First-principles data

When PbCN2 (C2/m) is calculated with DFT (r2SCAN), the net moment per formula unit is 0.00 μB.

When FeCoSi2 (P4/mmm) is calculated with DFT-PBEsol (remark: another spin order may be lower), the net moment per formula unit is 0.95 μB.

We ran DFT (LDA) on MnPd2Li (Fm-3m) and found that its net moment per formula unit is 4.43 μB.

When Li2Ni2Ge2O7 (Ama2) is calculated with DFT (r2SCAN), the net moment per formula unit is 0.00 μB.

We ran DFT (r2SCAN) on NaAgO (Cmme) and found that its net moment per formula unit is 0.00 μB.

We ran DFT (r2SCAN) on Li4NCl (R-3m) and found that its net moment per formula unit is 0.00 μB.

When quaternary Heusler TiFeCoSn is calculated with SOGGA (remark: other calculations of this phase find no net moment), the net moment per formula unit is 1.03 μB.

We ran DFT (r2SCAN) on YCrFeSi2 (P4/nmm) and found that its net moment per formula unit is 0.00 μB.

When Mn4Bi3Sb (P-6m2) is calculated with DFT (r2SCAN), the net moment per formula unit is 15.6 μB.

We ran DFT-PBE on GaVCSn (P3m1) and found that its net moment per formula unit is 0.23 μB.

When Co4Pt (Immm) is calculated with vdW-DF-cx (remark: another spin order may be lower), the net moment per formula unit is 7.09 μB.

When AgRh3Ni4Pt (Cm) is calculated with r2SCAN+rVV10 (remark: another spin order may be lower), the net moment per formula unit is 6.88 μB.

When Zr4GeSi3 (P21/m) is calculated with DFT (r2SCAN), the net moment per formula unit is 0.00 μB.

We ran DFT (r2SCAN) on TlLuW2O8 (P-3m1) and found that its net moment per formula unit is 0.00 μB.

We ran DFT-PBEsol on L21 Ni2MnGa and found that its net moment per formula unit is 4.07 μB.

We ran DFT (r2SCAN) on KTbS2 (R-3m) (remark: other calculations of this phase find no net moment) and found that its net moment per formula unit is 6.0 μB.

When LiAlMn4Se8 (F-43m) is calculated with WC (remark: not the ground state), the net moment per formula unit is 15.19 μB.

When Mn2Co4InSn (R-3m) is calculated with DFT (r2SCAN), the net moment per formula unit is 10.69 μB.

When Lu2Co3Al (R-3m) is calculated with DFT (r2SCAN) (remark: the magnetic order is undecided), the net moment per formula unit is 3.86 μB.

We ran DFT (r2SCAN) on K3Cr2F9 (P63/mmc) and found that its net moment per formula unit is 0.00 μB.

When Sc6PtGe2Se3 (C2/m) is calculated with DFT (r2SCAN), the net moment per formula unit is 0.5 μB.

We ran DFT (r2SCAN) on Th2Te5Se (Pmmn) and found that its net moment per formula unit is 0.00 μB.

When Ca2Sn (P4/nmm) is calculated with DFT (r2SCAN), the net moment per formula unit is 0.00 μB.

When CeFe2Al3 (P6/mmm) is calculated with TM (remark: doubtful), the net moment per formula unit is 0.00 μB.